At the r2SCAN level, BaSn₄Tl in P6/mmm shows a computed bandgap energy of 0.00 eV.